DFT results

formula; space group; method; energy above hull (E_hull) [meV/atom]; cohesive energy [eV/atom]; density ρ [g/cm³]; formation energy with SOC [eV/atom]
Np2LiK3Se6; No. 12; r2SCAN+rVV10; 2; 4.15; 5.20; -1.606